Calculated properties

compound, space group, experimental value, method, result
orthorhombic Y(OH)Se·H2O, Pmm2, -, r²SCAN+rVV10, density 4.12 g/cm³; energy above competing phases 24 meV/atom; cohesive energy 4.51 eV/atom
orthorhombic Ta3B4, Immm, "density = 13.5 g/cm³ (D7b, orthorhombic)", GGA-PBE, density 13.34 g/cm³; energy above competing phases -5 meV/atom; cohesive energy 7.83 eV/atom; states at Fermi level 0.26 per eV per atom
hexagonal PtKP, P-6m2, -, r2SCAN meta-GGA, density 6.15 g/cm³; energy above competing phases 130 meV/atom; cohesive energy 3.93 eV/atom; states at Fermi level 0.72 per eV per atom
orthorhombic SnLi6Ge2O9, Cmc21, -, r2SCAN meta-GGA, density 3.76 g/cm³; energy above competing phases 55 meV/atom; cohesive energy 4.61 eV/atom